Simulation summary

TaV (Cmmm, No. 65) | DFT (r2SCAN) | unit cell volume (Z = 2): 64.60 Å³
TiTaMoRu (P4mm) | SevenNet-l3i5 (machine-learned potential) | unit cell volume: 63.00 Å³ | number of formula units Z: 1
Na2NbO6Ta (Pm, No. 6) | DFT (PBEsol) | unit cell volume (10 atoms): 122.7 Å³
FePt5V2 (Cmmm, No. 65) | DFT (PBEsol) (remark: doubtful) | unit cell volume (16 atoms): 223.9 Å³
Al2FeIr2MnTi2 (P-4m2, No. 115) | DFT (LDA) | unit cell volume: 102.2 Å³ | number of atoms in the cell: 8
In (P63/mmc, No. 194) | DFT (PBEsol) | unit cell volume (4 atoms): 102.1 Å³
Au5CuGa2 (I4/mmm, No. 139) | DFT (PBEsol) | unit cell volume (16 atoms): 257.1 Å³
Cu2NbTi3 (P4/mmm, No. 123) | DFT (PBEsol) | unit cell volume: 89.51 Å³ | number of atoms in the cell: 6 | volume per atom: 14.92 Å³
HfPt10Ta (C2/m, No. 12) | DFT (r2SCAN) | unit cell volume: 377.1 Å³ | number of formula units Z: 2
CrLiO2 (R-3m, No. 166) | r2SCAN+U | unit cell volume (hexagonal axes, 24 atoms): 211.7 Å³ | volume per atom: 8.820 Å³
PtSc4Zn3 (Pmmm, No. 47) | DFT (r2SCAN) | unit cell volume: 145.5 Å³ | number of atoms in the cell: 8
NiRu3Zr2 (R-3m, No. 166) | r2SCAN+rVV10 | unit cell volume (hexagonal axes, 18 atoms): 280.2 Å³